Calculated properties

At the r2SCAN meta-GGA level, Ag2CdO4 in I41/a shows a unit-cell volume of 346.2 Å³, a number of formula units Z of 4 and a volume per atom of 12.36 Å³.

At the r2SCAN+rVV10 level, ScGaTe<sub>2</sub>Se in Pnma shows a volume of the unit cell of 573.4 Å³ and a number of atoms in the cell of 20.

At the N12 level, Zr6SnGeSi2 in Amm2 shows a unit-cell volume of 385.9 Å³ and a number of atoms in the cell of 20.

According to MS1, Ti<sub>2</sub>InGe in P4/mmm has a unit cell volume of 68.98 Å³ and a number of formula units Z of 1.

At the r2SCAN meta-GGA level, Ba<sub>2</sub>Ag<sub>3</sub>ZnGa<sub>4</sub> in P-4m2 shows a unit cell volume of 231.5 Å³, a number of formula units Z of 1 and a volume per atom of 23.15 Å³.

At the r2SCAN meta-GGA level, CdHgZn<sub>2</sub>S<sub>4</sub> in C2 shows a cell volume V (16 atoms) of 358.5 Å³ and a volume per atom of 22.41 Å³.

At the MACE-MPA-0+D3(BJ) (machine-learned potential) level, HfS<sub>2</sub> in Pca2<sub>1</sub> shows a unit cell volume (Z = 4) of 228.7 Å³.

According to r2SCAN meta-GGA, ScCoPO in P4/nmm has a unit-cell volume of 102.6 Å³, a number of formula units Z of 2 and a volume per atom of 12.82 Å³.

At the r2SCAN meta-GGA level, Ti<sub>2</sub>PtIrCu<sub>2</sub>Al<sub>2</sub> in P-4m2 shows a volume of the conventional unit cell of 112.8 Å³, a number of formula units Z of 1 and a volume per atom of 14.10 Å³.

According to r2SCAN meta-GGA, SnCd<sub>3</sub>SeTe<sub>3</sub> in R3m has a unit cell volume (hexagonal axes) of 822.1 Å³ and a number of formula units Z of 3.

At the PBE0 level, RbF3 in I4/mcm shows a cell volume V of 299.0 Å³ and a number of formula units Z of 4.

At the r2SCAN+rVV10 level, KCu<sub>9</sub> in P-3 shows a volume of the unit cell of 329.4 Å³ and a number of atoms in the cell of 20.